At the PBE+U level, CsCoHfF7 (Cmcm) shows a unit cell volume (40 atoms) of 619.6 Å³.

According to DFT (r2SCAN), MnAl$_2$O$_5$ (C2/c) has a cell volume V of 287.4 Å³ and a number of atoms in the cell of 32.

According to DFT-PBEsol, CaLaCoCu (Amm2) has a unit-cell volume (8 atoms) of 173.1 Å³.

According to DFT (r2SCAN), Pd$_3$S$_4$ (Fd-3m) has a unit cell volume (Z = 8) of 1012 Å³ and a volume per atom of 18.08 Å³.

At the r2SCAN+rVV10 level, BaCa$_3$Se$_4$ (Cmmm) shows a unit-cell volume of 454.2 Å³ and a number of formula units Z of 2.

At the DFT (r2SCAN) level, Hf$_3$ScP$_4$ (P3m1) shows a unit cell volume of 145.7 Å³ and a number of formula units Z of 1.

At the SevenNet-l3i5 (machine-learned potential) level, TaNb$_2$VO$_{10}$ (P4mm) shows a unit cell volume (14 atoms) of 260.8 Å³.

According to DFT (r2SCAN), Ba$_3$CaAg$_4$Se$_2$Te$_2$F$_4$ (I4mm) has a unit-cell volume of 731.3 Å³ and a number of formula units Z of 2.

According to DFT-PBEsol, vacancy-ordered double perovskite Cs$_2$WCl$_6$ (Fm-3m) (remark: doubtful) has a conventional cell volume of 1063 Å³ and a number of atoms in the cell of 36.

According to DFT (r2SCAN), LiGaAl$_3$As$_3$Se$_2$ (Imm2) has a volume of the unit cell (Z = 2) of 458.8 Å³.

At the PET-OMat-S (machine-learned potential) level, NiSbAs (Pmn2$_1$) shows a unit-cell volume (6 atoms) of 113.8 Å³.

At the DFT (r2SCAN) level, CuMgSbSe$_3$ (P2$_1$/m) shows a cell volume of 279.5 Å³ and a number of formula units Z of 2.

According to r2SCAN+rVV10, YRuGaSb$_3$ (P4/nmm) has a conventional cell volume of 274.6 Å³ and a number of atoms in the cell of 12.

According to PET-OMat-S (machine-learned potential), CrCoAs (P4/nmm) has a unit cell volume of 78.12 Å³, a number of atoms in the cell of 6 and a volume per atom of 13.02 Å³.

According to r2SCAN+D4, TaNbNF$_7$ (P2$_1$) has a volume of the unit cell of 298.8 Å³ and a number of formula units Z of 2.

According to r2SCAN+rVV10, NaAgPdBr$_6$ (R3) has a volume of the conventional unit cell (hexagonal axes) of 712.0 Å³ and a number of atoms in the cell of 27.

According to DFT (r2SCAN), In$_5$GaP$_3$As$_3$ (P31m) has a volume of the unit cell (12 atoms) of 312.7 Å³.

At the HSE03 level, KCuSe (Cmcm) shows a unit cell volume (Z = 4) of 433.3 Å³ and a volume per atom of 36.11 Å³.

According to CHGNet 0.3.0 (machine-learned potential), YbI$_2$ (Pnma) has a unit cell volume of 474.0 Å³ and a number of atoms in the cell of 12.

According to AM05, Zr3In (P63/mmc) has a conventional cell volume of 173.3 Å³ and a number of atoms in the cell of 8.

At the vdW-DF3-opt1 level, Sr$_2$PbSe$_3$ (P-3m1) shows a unit cell volume (Z = 1) of 175.8 Å³.

At the r2SCAN+rVV10 level, Na$_2$YO$_2$ (P-3m1) shows a conventional cell volume of 175.2 Å³, a number of formula units Z of 2 and a volume per atom of 17.52 Å³.

According to r2SCAN+rVV10, K$_2$PdBi (Cmcm) has a volume of the conventional unit cell of 517.9 Å³ and a number of atoms in the cell of 16.

At the r2SCAN+rVV10 level, K$_2$ZnO$_2$ (Ibam) shows a unit cell volume (20 atoms) of 327.6 Å³.

According to DFT (r2SCAN), SrMg$_2$(AsO$_4$)$_2$ (R-3) has a volume of the unit cell (hexagonal axes, 39 atoms) of 472.7 Å³.

According to r2SCAN+rVV10, CoAuSn$_2$ (P-3m1) has a unit cell volume of 76.32 Å³ and a number of formula units Z of 1.

According to MACE-MPA-0 (machine-learned potential), alpha-Ga$_4$GeO$_8$ has a unit cell volume (26 atoms) of 293.9 Å³.

According to DFT (r2SCAN), AlF$_3$ (P-1) has a volume of the conventional unit cell (Z = 16) of 703.4 Å³.

At the DFT-PBE level, Nb$_5$C$_6$ (P6$_3$/mcm) shows a conventional cell volume of 264.3 Å³ and a number of atoms in the cell of 22.

According to DFT (r2SCAN), BaSr$_3$Pt$_5$ (Amm2) has a unit cell volume (Z = 2) of 461.3 Å³.

According to DFT (LDA), In$_4$ISe$_2$S (Cm) has a cell volume of 438.9 Å³, a number of formula units Z of 2 and a volume per atom of 27.43 Å³.

According to DFT-PBEsol, NiPtCu$_8$ (P2/m) has a volume of the unit cell of 116.7 Å³, a number of atoms in the cell of 10 and a volume per atom of 11.67 Å³.